DFT results

crystal  space group  case  theory  result  lab value
TlNi2Se2  #139  NM calculation  r2SCAN+rVV10  shear modulus G 15.9 GPa; Young's modulus E 43.2 GPa  -
KNaSiO3  #12  -  r2SCAN  net magnetic moment μ 0.0 Bohr magnetons per atom  -
rhombohedral Sb  R-3m  (0001) surface, 14.7 Å film  PBEsol  ⟨d_NN⟩ 2.924 Å; film thickness measured between the outermost atomic centers 12.65 Å; shortest interatomic distance 2.923 Å  -
LuGaN2  #156  -  HSEsol  calculated direct band gap 2.91 eV; crystallographic density D_x 9.01 g/cm³; energy above the lowest-energy combination of other phases 231 meV/atom  -
lithium-doped ZnTe with a dopant concentration of 10^19.1 cm⁻³, grown at 800 °C and anion share 0.9  -  -  HSE (33% exact exchange) with PBEsol spin-orbit shift  acceptor ionization energy 0.0447 eV  -
metallic silver  -  -  PBEsol  density of electronic states g(E) within roughly 0.2 eV on either side of the Fermi level 0.263 states/eV per atom; average band velocity magnitude at E_F 14.16 10⁵ m/s; polarization-averaged intraband plasma energy 9.197 eV; direction-averaged ρλ 8.365 10⁻¹⁶ Ω m²  plasma energy = 9.2 eV (optical constants)
V3CrSi8  C222  -  r2SCAN  crystallographic density D_x 4.82 g/cm³; energy above the lowest-energy combination of other phases 45 meV/atom; atomisation energy per atom 4.94 eV/atom; electronic density of states at the Fermi level N(E_F) 0.34 per eV per atom  -
PbBi2O4Br2  Cmce  -  r2SCAN+rVV10  ΔH_f -1.0 eV/atom  -